Simulation summary

With DFT-r2SCAN, we obtain for triclinic PtGaAlO5 (space group P-1) a net moment per formula unit of 0.00 μB. With r2SCAN+rVV10, we obtain for monoclinic Ta4Se9 (space group Cm) a net moment per formula unit of 0.00 μB.